At the DFT-HSE06 level, C incorporated on the As sublattice neighboring C incorporated on the As sublattice in cubic gallium(III) arsenide shows a total magnetization for charge state q = -2 of 0 μB.

According to DFT-HSE06, C incorporated on the O sublattice neighboring a missing O atom in monoclinic zirconium oxide (remark: C_O–v_O(+8) is lower with its parts further apart; the host may rearrange around C_O–v_O(+8); C_O–v_O(+8) may not be converged) has a total magnetization for charge state q = +8 of 0 μB.

At the DFT-HSE06 level, F incorporated on the O sublattice neighboring Mg incorporated on the Al sublattice in θ-aluminium oxide shows a total magnetization for charge state q = +1 of 1 μB, a total magnetization for charge state q = 0 of 0 μB and a total magnetization for charge state q = -2 of 0 μB.

According to DFT-HSE06, Cd incorporated on the Ga sublattice neighboring Li incorporated on the Ga sublattice in wurtzite gallium(III) nitride (space group P63mc, #186) has a total magnetization for charge state q = -2 of 1 μB and a total magnetization for charge state q = -3 of 0 μB.

According to DFT-HSE06, a missing La atom in rhombohedral lanthanum aluminum oxide (space group R-3c, #167) (remark: another spin is within 0.1 eV) has a total magnetization for charge state q = 0 of 3 μB.

At the DFT-HSE06 level, C on Si's site next to O on N's site in beta-Si3N4 (space group P63/m) (remark: some electrons of C_Si–O_N(-3) may be the host's own) shows a total magnetization for charge state q = -3 of 0 μB.

According to DFT-HSE06, a Ga antisite on the Zn site neighboring a missing In atom in IGZO (space group P2/m, #10) (long-range-ordered alloy) (remark: Ga_Zn–v_In(+2) can rearrange into a lower defect; the host may rearrange around Ga_Zn–v_In(+2); a lower state of Ga_Zn–v_In(+2) may be missing; Ga_Zn–v_In can rearrange into a lower defect) has a total magnetization for charge state q = +2 of 2 μB.

At the DFT-HSE06 level, O in an interstitial position in zinc-blende SiGe (long-range-ordered alloy) shows a total magnetization for charge state q = 0 of 0 μB.

According to DFT-HSE06, Si on Ge's site next to a vacancy of Ge in rutile GeO2 (space group P42/mnm) (remark: the host may rearrange around Si_Ge–v_Ge(0); Si_Ge–v_Ge can rearrange into a lower defect) has a total magnetization for charge state q = 0 of 0 μB.

According to DFT-HSE06, Li incorporated on the Ga sublattice neighboring Zn incorporated on the Ga sublattice in β-gallia has a total magnetization for charge state q = 0 of 1 μB, a total magnetization for charge state q = -1 of 0 μB, a total magnetization for charge state q = -2 of 1 μB and a total magnetization for charge state q = -3 of 0 μB.

At the DFT-HSE06 level, B on Si's site next to interstitial Co in diamond cubic Si (space group Fd-3m) shows a total magnetization for charge state q = 0 of 2 μB.

According to DFT-HSE06, a B antisite on the N site neighboring Mg incorporated on the B sublattice in h-boron nitride (remark: B_N–Mg_B(-3) has rearranged away from the named sites; B_N–Mg_B(-3) may not be converged) has a total magnetization for charge state q = -3 of 0 μB.